Formula; Symmetry; Case; Functional; Remark; Result; expt.
Cu1 Li1 Sc2 Se4; #12; -; r2SCAN+rVV10; -; "density 5.07 g/cm³; energy above competing phases 42 meV/atom; cohesive energy 4.65 eV/atom"; -
In2 Te1; #164; -; PBEsol with the coupling to phonons; -; Sommerfeld coefficient γ 3.66 mJ/(mol K²); -
wurtzite GaN; P63mc; at 6 GPa; PBE; -; calculated smallest direct gap 2.144 eV; GaN (P63mc) at ambient pressure: band gap 3.44 eV (direct)
hexagonal diamond silicon; -; -; r2SCAN; -; "lattice constant a 3.830 Å; lattice constant c 6.335 Å; density 2.318 g/cm³; mean distance to the nearest neighbour 2.351 Å; shortest distance from Si to its first shell of neighbours 2.351 Å; longest distance from Si to its first shell of neighbours 2.369 Å"; "a = 3.8, c = 6.28 Å (Si(IV), hexagonal hP4, 293 K, metastable phase); Si (cubic, Fd-3m): density 2.33 g/cm³ (298 K)"
TaNb2PO10; P4mm; on the lattice of TaNb2VO10; PBE; doubtful: the gap is so narrow that the bands may be inverted; electron effective mass 0.38 electron masses; -
L12 ScAl3; Pm-3m; -; r2SCAN+D3(BJ); -; density of states within about 0.4 eV of the Fermi level 0.293 states/eV per atom; -
Bi1 Ca1 La1; #35; periodic 2/2 multilayer; PET-OMAD-S (machine-learned potential); -; volume 33 Å³ per atom; -
Ir1 O6 Sr2 V1; #225; -; r2SCAN; -; "density 7.28 g/cm³; energy above competing phases 110 meV/atom; cohesive energy 5.70 eV/atom"; -
ordered Ba0.5Sr0.5In2P2; #164; -; DD-RSH-CAM with spin-orbit coupling; -; calculated excess of the least direct gap over the band gap by DD-RSH-CAM 0.00 eV; -
ordered Nb0.25Ta0.75; #123; cell parameters taken from NbMo3; LDA; -; "density of states within about 0.2 eV of the Fermi level 1.213 states/eV per atom; mean Fermi velocity 5.889 10⁵ m/s"; -
4H polytype of SiC containing 10^17.5 Al dopant atoms/cm³ after 1200 °C growth in a 10^−1 bar hydrogen ambient with anion share 1 followed by annealing at 1200 °C; -; -; VASP (PBEsol); "hydrogen from H2 or its compound with the anion, whichever gives it the lower chemical potential; an upper limit"; log10 of the compensating charge per cm³ 12; -
B2 AlNi; #221; (110) face, 16.4 Å thick; EAM (force field); -; surface energy 1.9 J/m²; -
CrB-type CaSi; Cmcm; +1.6% biaxial strain in the (001) plane; PET-OMAD-S (machine-learned potential); -; lowest optical phonon at the zone centre (negative if imaginary) 148.9 cm⁻¹; -
In7 Nb3 Pd8; #123; -; r2SCAN, for the best-conducting or the mean polarisation; above a zero of ε1 at 4.21 eV that is too damped to count; energy of the lowest plasmon for the best-conducting or the mean polarisation 12.25 eV; -
rock-salt barium monoxide; #225; -; r2SCAN with spin-orbit coupling; -; band gap with spin-orbit coupling in r2SCAN 2.29 eV; band gap 4.2 eV (single crystal)
Bi1 La1 S3; #62; -; HSE06+D3; -; "calculated least direct gap 2.14 eV; density 6.26 g/cm³; energy above competing phases 23 meV/atom"; -